Calculated properties

[r2SCAN+rVV10] RbKSnS3 [P-1]: hole effective mass at 3° from the a axis = 1.2 m₀, hole effective mass at 3 degrees from the direction perpendicular to the ab plane = 7.5 m₀
[r2SCAN+rVV10] BiPbAgCl6 [P-31c, no. 163]: effective mass of holes in the a–b plane = 2.1 m₀, mh* along c = 2.2 m₀
[r2SCAN+rVV10] Cs2Zr7CI18 [R-3]: effective mass of holes in the a–b plane = 7.7 m₀, mh* along c = 2.4 m₀
[DFT (r2SCAN)] FeCuCa2O3S [P4/nmm, no. 129]: effective mass of holes in the a–b plane = 1.1 m₀
[r2SCAN+U+rVV10] MnTlGe2Br8 [P-1, no. 2]: hole eff. mass (23° from [1−11]) = 0.87 m₀, hole eff. mass (13° from [11−1]) = 1.1 m₀, hole eff. mass (25° from [011]) = 1.4 m₀
[r2SCAN+rVV10] GaIn2F5 [I4mm, no. 107]: effective mass of holes in the a–b plane = 1.3 m₀, mh* along c = 2.1 m₀
[r2SCAN+U] GaNi2YSr2O7 [Ima2, no. 46]: mh* along c = 0.57 m₀, hole effective mass along the b axis = 1.1 m₀
[DFT (r2SCAN)] SnScAgS4 [Imma, no. 74]: hole effective mass along the b axis = 0.40 m₀, mh* along c = 1.2 m₀, hole eff. mass (a direction) = 2.8 m₀
[r2SCAN+rVV10] C26H16F8P2 [P-1, no. 2]: hole effective mass at 2° from the a axis = 1.4 m₀, hole eff. mass (15° from [011]) = 23 m₀
[r2SCAN+rVV10] CdNaBr3 [R-3, no. 148]: effective mass of holes in the a–b plane = 1.9 m₀, mh* along c = 5.9 m₀
[r2SCAN+rVV10] Sb2Te2Se [R3m]: effective mass of holes in the a–b plane = 0.23 m₀, mh* along c = 0.52 m₀
[r2SCAN+U] VOF (vanadium(III) oxyfluoride) [P21/c, no. 14]: hole effective mass mh* at 2° from [001] = 7.0 m₀, hole effective mass along the b axis = 23 m₀, mh* (2° from a*) = 26 m₀
[DFT (r2SCAN)] K2OsO6H4 [I4/mmm, no. 139]: effective mass of holes in the a–b plane = 2.6 m₀
[DFT (r2SCAN)] Mg3Ti2O7 [Cmc21]: hole eff. mass (a direction) = 0.89 m₀, hole effective mass along the b axis = 3.5 m₀, mh* along c = 8.1 m₀
[r2SCAN+rVV10] NpOBr [R-3m, no. 166]: effective mass of holes in the a–b plane = 8.0 m₀, mh* along c = 18 m₀
[r2SCAN+rVV10] CuH10C10P2O2I [C2]: mh* along c = 0.54 m₀, hole effective mass along the b axis = 14 m₀